DFT results

With r2SCAN with spin–orbit coupling, we obtain for osarsite (OsAsS) a spin splitting ΔE_VB of 0.00 meV, a valence-band spin-splitting strength α_v of 0.00 eV Å, a spin-orbit-induced spin splitting in the conduction band of 0.00 meV and a spin-splitting parameter α of the conduction band of 0.00 eV Å.
Calculations on rhombohedral Cs4La3PaS8 in R-3m, no. 166 with r2SCAN+rVV10 yield a total magnetic moment per atom of 0.00 μB per atom.
Calculations on monoclinic C7H7N5 in P21/c, no. 14 with r2SCAN+rVV10 yield a m_e* of 2.90 m_0.
Calculations on MgBe2P2 in P-3m1 with r2SCAN yield a mean energy of the longitudinal polar phonons of 50 meV.
With r2SCAN, we obtain for Heusler HoAu2In a volume-normalized absorption cross section of a small nanosphere in water (400–700 nm) of 29 μm²/μm³ and a volume-normalized absorption cross section of a small nanosphere in water (700–1350 nm) of 2.8 μm²/μm³.
With r2SCAN+rVV10, we obtain for beta-silver gallate a shear modulus of 15 GPa and an elastic modulus of 42 GPa.
With r2SCAN+rVV10 shifted to the HSE06 gap, we obtain for Cs3RbTl2Br6 in C2/m a threshold energy for direct absorption of 1 per micrometer of 4.68 eV, a computed offset of the absorption onset above the band gap of 0.20 eV, a threshold energy for direct absorption of 10 per micrometer of 5.07 eV, a direct absorption coefficient at 589 nm of 0.00 per μm and an ideal PCE at 0.5 μm absorber thickness (direct transitions only) of 0.0 %.
Calculations on orthorhombic La6Ag5Al in Cmmm, no. 65 with r2SCAN yield an imaginary part of the dielectric constant due to interband transitions at 0.5 eV of 72, an imaginary part of the dielectric constant due to interband transitions at 0.75 eV of 40, an imaginary part of the dielectric constant due to interband transitions at 1 eV of 27, an imaginary part of the dielectric constant due to interband transitions at 1.25 eV of 25, an imaginary part of the dielectric constant due to interband transitions at 1.5 eV of 21 and an imaginary part of the dielectric constant due to interband transitions at 2 eV of 14.
With r2SCAN+U, we obtain for tetragonal RbTl2NpF8 in I-4m2, no. 119 a magnetisation μ_0M of 0.10 T.
Calculations on Fm-3m BaS(100) on Fm-3m KCl(100) with r2SCAN+rVV10 with HSE06 band edges yield a valence-band edge of BaS above that of KCl of 2.41 eV and a conduction-band edge of BaS above that of KCl of -1.11 eV.
With rev-vdW-DF2, we obtain for rhombohedral BaPd2Ga in R-3m, no. 166 (biaxial ε_∥ = -1.5%, (0001) plane) an electronic density of states near the Fermi level (within about 0.2 eV) of 0.469 states/eV per atom and a mean carrier speed at the Fermi energy of 5.051 10⁵ m/s.
Calculations on orthorhombic Y2FeRh4B4 in Fmmm, no. 69 with r2SCAN yield a principal EFG component V_zz at the Y site of 8.39 ×10²¹ V/m², an Y quadrupolar asymmetry parameter η_Q of 0.99, a principal EFG component V_zz at the Fe site of -2.75 ×10²¹ V/m², a Fe quadrupolar asymmetry parameter η_Q of 0.77, a principal EFG component V_zz at the B site of 0.83 ×10²¹ V/m² and a B quadrupolar asymmetry parameter η_Q of 0.95.
With LDA, we obtain for tetragonal Ga2At3 in I41/amd, no. 141 (biaxial ε_∥ = -0.75%, (110) plane) (remark: doubtful) an electronic density of states near the Fermi level (within about 0.2 eV) of 0.153 states/eV per atom.
Calculations on monoclinic Rb2Sb4O11 in C2/m, no. 12 with HSE06 yield a computed minimum vertical gap between the valence and conduction bands of 3.99 eV, a ρ of 5.15 g cm⁻³ and a formation energy with respect to competing phases of -27 meV atom⁻¹.
With r2SCAN with HSE06 band edges, we obtain for a hydrogen interstitial in orthorhombic RuAsP in Pmn21, no. 31 (in the growth environment that most promotes this defect) (remark: further charges may be stable) a defect formation energy at mid-gap of 1.32 eV.
Calculations on monoclinic RbThSe2F in P21/m, no. 11 with r2SCAN+rVV10 yield an average QTAIM atomic volume of Rb of 28.5 Å³, an average QTAIM atomic volume of Th of 21.7 Å³, an average QTAIM atomic volume of Se of 42.7 Å³ and an average QTAIM atomic volume of F of 17.6 Å³.
Calculations on a-B6Mo58N24Si12 with r2SCAN (remark: a learned potential made the glass; this method failed its lab check) yield a sum of electronic and vibrational thermal conductivities at 300 K of 4.40 W/(m K), a κ_el(300 K) of 3.75 W/(m K) and a phonon contribution to the thermal conductivity at 300 K of 0.65 W/(m K).
With r2SCAN, we obtain for cubic Sc3SiN in Pm-3m, no. 221 an average interband ε_2 from 800 to 2500 nm of 16.3, an average 700–1350 nm optical absorption per particle volume for a small spherical nanoparticle in water of 5.6 μm² per μm³ and an average 400–700 nm optical absorption per particle volume for a small spherical nanoparticle in water of 16.6 μm² per μm³.
With DD-r2SCANH, we obtain for cubic ordered TaPtAl0.75In0.25 in P-43m, no. 215 a computed energy band gap of 1.09 eV.
With HSE12s+SOC, we obtain for trigonal Hg3Sb2AsP3 in P31m, no. 157 a computed energy band gap of 0.17 eV.
With r2SCAN shifted to the HSE06 gap, we obtain for orthorhombic TlBeCrS3 in Cmcm, no. 63 a n_a(589 nm) of 3.26, a refractive index along the b axis at 589 nm of 3.06 and a n_c(589 nm) of 3.28.
With r2SCAN+U, scaled to measurement, we obtain for tetragonal ordered Mg0.5Zn0.5S in P-4m2, no. 115 a Mn²⁺ luminescence energy from r2SCAN+U of 2.26 eV.
With r2SCAN, we obtain for tetragonal TiNb3Ir4 in P4/mmm, no. 123 a DOS at the Fermi level of 0.69 per eV per atom.
Calculations on Ti2V3N5 in P-6m2 with LDA yield a total magnetic moment per atom of 0.00 μB per atom.